DFT results

RbKH2 [P4/mmm] / PBE+SOC / volume of the unit cell: 102.8 Å³ / number of formula units Z: 1